DFT results

r²SCAN predicts that CaY2Pd4Ga2 (space group C2/m) has a Ca-3d N(E_F) per eV per Ca atom of 0.24, an Y-4d N(E_F) per eV per Y atom of 0.73, a Pd-4d N(E_F) per eV per Pd atom of 0.20, a Ga-4s N(E_F) per eV per Ga atom of 0.047 and a Ga-4p N(E_F) per eV per Ga atom of 0.64.